DFT results

intermetallic Y<sub>2</sub>Ga<sub>9</sub>Sn (P4/mmm, #123) / r2SCAN / Im ε<sub>inter</sub> at ħω = 3 eV: 11 / Im ε<sub>inter</sub> at ħω = 5 eV: 4.0
intermetallic Sr<sub>2</sub>Ag<sub>3</sub>In<sub>4</sub>Ga (P-4m2, #115) / r2SCAN / Im ε<sub>inter</sub> at ħω = 3 eV: 10 / Im ε<sub>inter</sub> at ħω = 5 eV: 3.7
Ca<sub>4</sub>YTe<sub>5</sub> (calcium yttrium telluride) (I4/mmm, #139) / r2SCAN+rVV10 / Im ε<sub>inter</sub> at ħω = 0.5 eV: 0.71 / Im ε<sub>inter</sub> at ħω = 0.75 eV: 12 / Im ε<sub>inter</sub> at ħω = 1 eV: 2.6 / Im ε<sub>inter</sub> at ħω = 1.25 eV: 1.5 / Im ε<sub>inter</sub> at ħω = 1.5 eV: 0.70 / Im ε<sub>inter</sub> at ħω = 2 eV: 0.27
ordered Hf<sub>0.8</sub>Zr<sub>0.2</sub>Ru (P4/mmm, #123) / r2SCAN / Im ε<sub>inter</sub> at ħω = 3 eV: 18 / Im ε<sub>inter</sub> at ħω = 5 eV: 16
intermetallic Sr<sub>4</sub>Mg<sub>3</sub>Al (P4/mmm, #123) / r2SCAN / Im ε<sub>inter</sub> at ħω = 3 eV: 5.1 / Im ε<sub>inter</sub> at ħω = 5 eV: 2.0
ScFeRuP2 (I-4m2) / r2SCAN / Im ε<sub>inter</sub> at ħω = 0.5 eV: 30 / Im ε<sub>inter</sub> at ħω = 0.75 eV: 30 / Im ε<sub>inter</sub> at ħω = 1 eV: 29 / Im ε<sub>inter</sub> at ħω = 1.25 eV: 20 / Im ε<sub>inter</sub> at ħω = 1.5 eV: 20 / Im ε<sub>inter</sub> at ħω = 2 eV: 13
Ta2RhTe6 (C2/m) / r2SCAN+rVV10 / Im ε<sub>inter</sub> at ħω = 3 eV: 9.6 / Im ε<sub>inter</sub> at ħω = 5 eV: 10
LaIr<sub>2</sub>As<sub>2</sub> (lanthanum iridium arsenide) (P4/nmm, #129) / r2SCAN / Im ε<sub>inter</sub> at ħω = 0.5 eV: 51 / Im ε<sub>inter</sub> at ħω = 0.75 eV: 21 / Im ε<sub>inter</sub> at ħω = 1 eV: 17 / Im ε<sub>inter</sub> at ħω = 1.25 eV: 19 / Im ε<sub>inter</sub> at ħω = 1.5 eV: 20 / Im ε<sub>inter</sub> at ħω = 2 eV: 17
SrAg5Te4 (Immm) / r2SCAN+rVV10 / Im ε<sub>inter</sub> at ħω = 3 eV: 5.0 / Im ε<sub>inter</sub> at ħω = 5 eV: 9.5
intermetallic Hf<sub>6</sub>MnZn<sub>5</sub> (Immm, #71) / r2SCAN / Im ε<sub>inter</sub> at ħω = 0.5 eV: 27 / Im ε<sub>inter</sub> at ħω = 0.75 eV: 22 / Im ε<sub>inter</sub> at ħω = 1 eV: 30 / Im ε<sub>inter</sub> at ħω = 1.25 eV: 31 / Im ε<sub>inter</sub> at ħω = 1.5 eV: 31 / Im ε<sub>inter</sub> at ħω = 2 eV: 27
hexagonal TbNi₄B (P6/mmm) / r2SCAN / Im ε<sub>inter</sub> at ħω = 0.5 eV: 77 / Im ε<sub>inter</sub> at ħω = 0.75 eV: 61 / Im ε<sub>inter</sub> at ħω = 1 eV: 45 / Im ε<sub>inter</sub> at ħω = 1.25 eV: 31 / Im ε<sub>inter</sub> at ħω = 1.5 eV: 30 / Im ε<sub>inter</sub> at ħω = 2 eV: 26
Ca5Ni6Ge6 (Im-3m) / r2SCAN / Im ε<sub>inter</sub> at ħω = 3 eV: 8.3 / Im ε<sub>inter</sub> at ħω = 5 eV: 7.1
CuAl2-type dichromium boride / r2SCAN / Im ε<sub>inter</sub> at ħω = 0.5 eV: 65 / Im ε<sub>inter</sub> at ħω = 0.75 eV: 38 / Im ε<sub>inter</sub> at ħω = 1 eV: 32 / Im ε<sub>inter</sub> at ħω = 1.25 eV: 33 / Im ε<sub>inter</sub> at ħω = 1.5 eV: 46 / Im ε<sub>inter</sub> at ħω = 2 eV: 31
Ce<sub>2</sub>RhN<sub>3</sub> (cerium rhodium nitride) (Immm, #71) / r2SCAN / Im ε<sub>inter</sub> at ħω = 3 eV: 8.3 / Im ε<sub>inter</sub> at ħω = 5 eV: 5.5
intermetallic Mg<sub>3</sub>Pd<sub>3</sub>Au<sub>2</sub> (Pmmm, #47) / r2SCAN / Im ε<sub>inter</sub> at ħω = 0.5 eV: 54 / Im ε<sub>inter</sub> at ħω = 0.75 eV: 35 / Im ε<sub>inter</sub> at ħω = 1 eV: 36 / Im ε<sub>inter</sub> at ħω = 1.25 eV: 35 / Im ε<sub>inter</sub> at ħω = 1.5 eV: 28 / Im ε<sub>inter</sub> at ħω = 2 eV: 14
Mg2RhIn (P4/mmm) / r2SCAN / Im ε<sub>inter</sub> at ħω = 0.5 eV: 41 / Im ε<sub>inter</sub> at ħω = 0.75 eV: 55 / Im ε<sub>inter</sub> at ħω = 1 eV: 45 / Im ε<sub>inter</sub> at ħω = 1.25 eV: 26 / Im ε<sub>inter</sub> at ħω = 1.5 eV: 22 / Im ε<sub>inter</sub> at ħω = 2 eV: 15